Simulation summary

DFT (r2SCAN) run on (210) double perovskite strontium aluminum niobate surface finished: surface energy σ = 1.50 J/m²
DFT (r2SCAN) run on LaSbS3 (P21/c), (001) surface finished: surface energy σ = 0.24 J/m²
r2SCAN+rVV10 run on K3BP2 (C2/c), (110) surface finished: surface energy σ = 0.34 J/m²
DFT (r2SCAN) run on (001) ScNiAl₂ surface (#63), film thickness 6.6 Å finished: surface energy σ = 2.08 J/m²